Simulation summary

Al2CuCo (Fm-3m); PET-OMat-S (machine-learned potential); unit cell volume (16 atoms) 198.4 Å³
Bi3AsTe6 (P21/m); r2SCAN+rVV10; unit cell volume (20 atoms) 698.8 Å³
Yb2CuPo2O14S2 (P-1); r2SCAN+U; volume of the conventional unit cell 297.8 Å³; number of formula units Z 1
Al3La2Si (Pmm2); OFR2; cell volume (Z = 1) 142.6 Å³